PbCaF₄ (R3̄m, rhombohedral) was studied in GGA-PBEsol, where its unit-cell volume (hexagonal axes, 18 atoms) equals 273.5 Å³. Within r²SCAN, Cu₇TaP₄ (P4̄3m, cubic) is found to have a unit-cell volume (12 atoms) of 170.3 Å³. ZnCd₃Te₄ (R3m, rhombohedral) was studied in SevenNet-l3i5 (machine-learned potential), where its unit-cell volume (hexagonal axes) equals 832.1 Å³ and its number of atoms in the cell equals 24. Within rev-vdW-DF2, InSeF (C2/m, monoclinic) is found to have a unit-cell volume of 258.6 Å³ and a number of formula units Z of 4. Sn₂Pd₄Mg₃ (P3̄m1, trigonal) was studied in PET-MAD-S 1.6 (machine-learned potential), where its unit-cell volume (Z = 1) equals 152.9 Å³. Within r2SCAN+U, NaTlPuCl6 (P-31c) is found to have a unit-cell volume of 584.6 Å³ and a number of atoms in the cell of 18. Within r²SCAN, Sn₂TlPtBa (Imm2, orthorhombic) is found to have a unit-cell volume of 278.4 Å³, a number of formula units Z of 2 and a volume per atom of 27.84 Å³. ThScMnO₅ (I4mm, tetragonal) was studied in r2SCAN+U, where its unit-cell volume (Z = 2) equals 196.0 Å³. CdK₂SiO₄ (I4̄, tetragonal) was studied in MACE-MPA-0 (machine-learned potential) (remark: doubtful: it relaxed to a cell whose proportions differ from the given one's by over 8%), where its unit-cell volume equals 268.8 Å³ and its number of formula units Z equals 2. Mg2Ag3In (P-3m1) was studied in PET-MAD-S 1.6 (machine-learned potential), where its unit-cell volume equals 110.8 Å³ and its number of formula units Z equals 1. Within GFN1-xTB (tight binding), VMo₂WS₈ (Imm2, orthorhombic) (remark: doubtful: it relaxed to a cell whose proportions differ from the given one's by over 8%) is found to have a unit-cell volume of 406.4 Å³ and a number of formula units Z of 2. SrIn2O4 (Pnma) was studied in MACE-MPA-0 (machine-learned potential), where its unit-cell volume equals 385.6 Å³ and its number of formula units Z equals 4. cubic Ti₃Sb was studied in OFR2, where its unit-cell volume equals 138.6 Å³ and its number of formula units Z equals 2. Within vdW-DF, Ti2CuAg (P4/mmm) is found to have a unit-cell volume of 65.79 Å³ and a number of atoms in the cell of 4. Within r2SCAN+U, Mo₂Fe₂Ac₃O₁₃ (I4/mmm, tetragonal) is found to have a unit-cell volume of 1029 Å³, a number of formula units Z of 4 and a volume per atom of 12.86 Å³. Within rVV10, SnGe₂Sb₂Te₆ (R3m, rhombohedral) is found to have a unit-cell volume (hexagonal axes, 33 atoms) of 1074 Å³ and a volume per atom of 32.54 Å³.